Computed values

CaEuP4Ru4 (space group P4/mmm, no. 123) | DFT (r2SCAN) | volumetric mass density: 7.14 g/cm3 | signed distance to the hull of all other phases (positive above): -1 meV per atom | atomisation energy per atom: 5.35 eV per atom | density of states at the Fermi level: 0.33 per eV per atom
PtScZn2 (space group Pmmn, no. 59) | DFT (r2SCAN) | volumetric mass density: 9.88 g/cm3 | signed distance to the hull of all other phases (positive above): 23 meV per atom | atomisation energy per atom: 3.92 eV per atom | density of states at the Fermi level: 0.39 per eV per atom
Mn3Mo2Si (space group P63/mmc, no. 194) | DFT (r2SCAN) | volumetric mass density: 8.22 g/cm3 | signed distance to the hull of all other phases (positive above): 47 meV per atom | atomisation energy per atom: 4.42 eV per atom | density of states at the Fermi level: 0.75 per eV per atom
B2F7Na (space group C2, no. 5) | DFT-PBE | volumetric mass density: 2.03 g/cm3 | signed distance to the hull of all other phases (positive above): 1 meV per atom | atomisation energy per atom: 5.07 eV per atom
NH4OF5 (space group C2) | DFT (r2SCAN) | volumetric mass density: 1.72 g/cm3 | signed distance to the hull of all other phases (positive above): -10 meV per atom | atomisation energy per atom: 3.26 eV per atom
MnO4Te (space group Cm, no. 8) | DFT (r2SCAN) | volumetric mass density: 5.84 g/cm3 | signed distance to the hull of all other phases (positive above): 130 meV per atom | atomisation energy per atom: 4.23 eV per atom | density of states at the Fermi level: 0.12 per eV per atom
KO6OsU (space group P4/nmm, no. 129) | DFT (r2SCAN) | volumetric mass density: 7.18 g/cm3 | atomisation energy per atom: 5.75 eV per atom
potassium tetrafluoroargentate (KAgF4) (space group I4/mcm, no. 140) | DFT (r2SCAN) | volumetric mass density: 3.76 g/cm3 | signed distance to the hull of all other phases (positive above): -75 meV per atom | atomisation energy per atom: 3.13 eV per atom; vs measured: density = 3.81 g/cm³ (KBrF4 type, powder, X-ray density)
sodium hexafluorophosphate (NaPF6) (space group P1, no. 1) | r²SCAN+rVV10 | volumetric mass density: 2.36 g/cm3 | atomisation energy per atom: 4.22 eV per atom; vs measured: NaPF6 (cubic, Fm-3m): density = 2.505 g/cm³
silver metatitanate (Ag2TiO3) (space group Imm2, no. 44) | r²SCAN+rVV10 | volumetric mass density: 7.06 g/cm3 | signed distance to the hull of all other phases (positive above): 103 meV per atom | atomisation energy per atom: 4.97 eV per atom | density of states at the Fermi level: 0.06 per eV per atom
F2KTl (space group P21/m, no. 11) | r²SCAN+rVV10 | volumetric mass density: 5.94 g/cm3 | atomisation energy per atom: 3.66 eV per atom
RhBi3 (space group Pnma) | r²SCAN+D4 | volumetric mass density: 11.19 g/cm3 | signed distance to the hull of all other phases (positive above): 49 meV per atom | density of states at the Fermi level: 0.53 per eV per atom; vs measured: density = 11.34 g/cm³ (powder, 293 K, annealed at 250 C, immersion in CCl4)
AsGe2Te2 (space group R-3m, no. 166) | r²SCAN+rVV10 | volumetric mass density: 6.00 g/cm3 | signed distance to the hull of all other phases (positive above): 40 meV per atom | atomisation energy per atom: 3.26 eV per atom | density of states at the Fermi level: 0.11 per eV per atom
Ti5FeGe2 (space group Cmcm) | DFT-PBEsol | volumetric mass density: 6.03 g/cm3 | density of states at the Fermi level: 1.31 per eV per atom
GaIn2N5Sc2 (space group Cm, no. 8) | DFT-PBEsol | volumetric mass density: 6.712 g/cm3 | mean nearest-neighbour distance: 2.227 Å | mean Ga–neighbor distance (6 nearest neighbors): 2.185 Å
IrTa3W2 (space group P-3m1, no. 164) | DFT (r2SCAN) | volumetric mass density: 18.50 g/cm3 | signed distance to the hull of all other phases (positive above): 50 meV per atom | atomisation energy per atom: 8.13 eV per atom | density of states at the Fermi level: 0.37 per eV per atom
Cl13Fe4I2 (space group P-1, no. 2) | r²SCAN+rVV10 | volumetric mass density: 3.22 g/cm3 | signed distance to the hull of all other phases (positive above): 30 meV per atom | atomisation energy per atom: 3.05 eV per atom | density of states at the Fermi level: 0.15 per eV per atom
LaRb2SbSe4 (space group Cm, no. 8) | DFT (r2SCAN) | volumetric mass density: 4.70 g/cm3 | signed distance to the hull of all other phases (positive above): 39 meV per atom | atomisation energy per atom: 3.68 eV per atom
Al2Ir2O7Zn (space group R3m, no. 160) | DFT (r2SCAN) | volumetric mass density: 8.30 g/cm3 | signed distance to the hull of all other phases (positive above): 148 meV per atom | atomisation energy per atom: 5.46 eV per atom
Br3Mg2MnP (space group Pmm2, no. 25) | DFT (r2SCAN) | volumetric mass density: 3.17 g/cm3 | atomisation energy per atom: 3.28 eV per atom
K2MgBeF6 (space group Fm-3m) | DFT (r2SCAN) | volumetric mass density: 3.36 g/cm3 | signed distance to the hull of all other phases (positive above): 124 meV per atom | atomisation energy per atom: 4.61 eV per atom
silicon(IV) fluoride (SiF4) (space group I-43m, no. 217) | r²SCAN+rVV10 | volumetric mass density: 2.40 g/cm3 | signed distance to the hull of all other phases (positive above): -3327 meV per atom | atomisation energy per atom: 5.07 eV per atom; vs measured: density = 2.12 g/cm³ (cubic)
Sr3GeN (space group Pnma) | DFT (r2SCAN) | volumetric mass density: 4.28 g/cm3 | signed distance to the hull of all other phases (positive above): 25 meV per atom | atomisation energy per atom: 3.49 eV per atom | density of states at the Fermi level: 0.22 per eV per atom
AgBiCdO4 (space group P2/m, no. 10) | r²SCAN+rVV10 | volumetric mass density: 6.77 g/cm3 | signed distance to the hull of all other phases (positive above): 120 meV per atom | atomisation energy per atom: 3.46 eV per atom